Calculated properties

BaBi4O6Br2 (I4/mmm) / r²SCAN+rVV10 / principal EFG component V_zz at the Ba site: -27.6 ×10²¹ V/m² / EFG asymmetry parameter η at the Ba site: 0.00 / magnitude of the Ba quadrupole coupling constant: 158 MHz / position of the highest-frequency peak in the barium NQR spectrum: 78.9 MHz / principal EFG component V_zz at the Br site: -6.18 ×10²¹ V/m² / EFG asymmetry parameter η at the Br site: 0.00
HfPd7As2 (I4/mmm) / DFT-r2SCAN / principal EFG component V_zz at the Hf site: -1.85 ×10²¹ V/m² / EFG asymmetry parameter η at the Hf site: 0.00 / magnitude of the Hf quadrupole coupling constant: 151 MHz / position of the highest-frequency peak in the hafnium NQR spectrum: 32.3 MHz / principal EFG component V_zz at the As site: 3.22 ×10²¹ V/m² / EFG asymmetry parameter η at the As site: 0.00
RbSrScCl6 (P-31c) / r²SCAN+rVV10 / principal EFG component V_zz at the Rb site: 0.198 ×10²¹ V/m² / EFG asymmetry parameter η at the Rb site: 0.00 / magnitude of the Rb quadrupole coupling constant: 0.638 MHz / position of the highest-frequency peak in the rubidium NQR spectrum: 0.319 MHz / principal EFG component V_zz at the Sr site: 3.22 ×10²¹ V/m² / EFG asymmetry parameter η at the Sr site: 0.00
Nb6CrRu (I4/mmm) / DFT-r2SCAN / principal EFG component V_zz at the Cr site: -4.07 ×10²¹ V/m² / EFG asymmetry parameter η at the Cr site: 0.00 / magnitude of the Cr quadrupole coupling constant: 14.8 MHz / position of the highest-frequency peak in the chromium NQR spectrum: 7.39 MHz / principal EFG component V_zz at the Ru site: -2.31 ×10²¹ V/m² / EFG asymmetry parameter η at the Ru site: 0.00
Cs2HfCl8 (C2/m) / r²SCAN+rVV10 / principal EFG component V_zz at the Cs site: 2.68 ×10²¹ V/m² / EFG asymmetry parameter η at the Cs site: 0.96 / magnitude of the Cs quadrupole coupling constant: 0.222 MHz / position of the highest-frequency peak in the cesium NQR spectrum: 0.043 MHz / principal EFG component V_zz at the Hf site: 14.2 ×10²¹ V/m² / EFG asymmetry parameter η at the Hf site: 0.04
MnRhGa2 (P4/mmm) / DFT-r2SCAN / principal EFG component V_zz at the Mn site: 3.74 ×10²¹ V/m² / EFG asymmetry parameter η at the Mn site: 0.00 / magnitude of the Mn quadrupole coupling constant: 29.8 MHz / position of the highest-frequency peak in the manganese NQR spectrum: 8.94 MHz / principal EFG component V_zz at the Rh site: 4.98 ×10²¹ V/m² / EFG asymmetry parameter η at the Rh site: 0.00
Pu3I7Cl (P3m1) / r²SCAN+rVV10 / principal EFG component V_zz at the Cl site: -2.30 ×10²¹ V/m² / EFG asymmetry parameter η at the Cl site: 0.29 / magnitude of the Cl quadrupole coupling constant: 4.54 MHz / position of the highest-frequency peak in the chlorine NQR spectrum: 2.30 MHz
Sc2TeS (P6_3/mmc) / DFT-r2SCAN / principal EFG component V_zz at the S site: -1.04 ×10²¹ V/m² / EFG asymmetry parameter η at the S site: 0.00 / magnitude of the S quadrupole coupling constant: 1.74 MHz / position of the highest-frequency peak in the sulfur NQR spectrum: 0.872 MHz
La3GeC (Pmc2_1) / DFT-r2SCAN / principal EFG component V_zz at the Ge site: 5.89 ×10²¹ V/m² / EFG asymmetry parameter η at the Ge site: 0.23 / magnitude of the Ge quadrupole coupling constant: 27.9 MHz / position of the highest-frequency peak in the germanium NQR spectrum: 4.63 MHz / principal EFG component V_zz at the C site: -0.16 ×10²¹ V/m² / EFG asymmetry parameter η at the C site: 0.50
NaTl3Sb2Te6 (C2/m) / r²SCAN+rVV10 / principal EFG component V_zz at the Na site: -0.21 ×10²¹ V/m² / EFG asymmetry parameter η at the Na site: 0.88 / magnitude of the Na quadrupole coupling constant: 0.538 MHz / position of the highest-frequency peak in the sodium NQR spectrum: 0.302 MHz / principal EFG component V_zz at the Sb site: 1.48 ×10²¹ V/m² / EFG asymmetry parameter η at the Sb site: 0.87
AgGaAl2 (C2/c) / DFT-r2SCAN / principal EFG component V_zz at the Al site: -0.63 ×10²¹ V/m² / EFG asymmetry parameter η at the Al site: 0.92 / magnitude of the Al quadrupole coupling constant: 2.22 MHz / position of the highest-frequency peak in the aluminum NQR spectrum: 0.595 MHz
SbAsO4 (P2_1/m) / r²SCAN+rVV10 / principal EFG component V_zz at the Sb site: -34.8 ×10²¹ V/m² / EFG asymmetry parameter η at the Sb site: 0.01 / magnitude of the Sb quadrupole coupling constant: 457 MHz / position of the highest-frequency peak in the antimony NQR spectrum: 137 MHz / principal EFG component V_zz at the As site: 5.78 ×10²¹ V/m² / EFG asymmetry parameter η at the As site: 0.36
Rb2LiLa(BO3)2 (P2_1/c) / DFT-r2SCAN / principal EFG component V_zz at the Li site: 0.128 ×10²¹ V/m² / EFG asymmetry parameter η at the Li site: 0.35 / magnitude of the Li quadrupole coupling constant: 0.124 MHz / position of the highest-frequency peak in the lithium NQR spectrum: 0.063 MHz / principal EFG component V_zz at the La site: -14.4 ×10²¹ V/m² / EFG asymmetry parameter η at the La site: 0.39
AcSBr (P2_1/c) / r²SCAN+rVV10 / principal EFG component V_zz at the Ac site: -11.3 ×10²¹ V/m² / EFG asymmetry parameter η at the Ac site: 0.67 / principal EFG component V_zz at the S site: -1.09 ×10²¹ V/m² / EFG asymmetry parameter η at the S site: 0.32 / magnitude of the S quadrupole coupling constant: 1.83 MHz / position of the highest-frequency peak in the sulfur NQR spectrum: 0.932 MHz
V2Pd9Ag (P4/mmm) / DFT-r2SCAN / principal EFG component V_zz at the V site: -0.87 ×10²¹ V/m² / EFG asymmetry parameter η at the V site: 0.00 / magnitude of the V quadrupole coupling constant: 1.10 MHz / position of the highest-frequency peak in the vanadium NQR spectrum: 0.235 MHz / principal EFG component V_zz at the Ag site: 2.05 ×10²¹ V/m² / EFG asymmetry parameter η at the Ag site: 0.00
AgIn2Al (R3m) / DFT-r2SCAN / principal EFG component V_zz at the Ag site: -5.46 ×10²¹ V/m² / EFG asymmetry parameter η at the Ag site: 0.00 / principal EFG component V_zz at the Al site: -1.63 ×10²¹ V/m² / EFG asymmetry parameter η at the Al site: 0.00 / magnitude of the Al quadrupole coupling constant: 5.78 MHz / position of the highest-frequency peak in the aluminum NQR spectrum: 1.73 MHz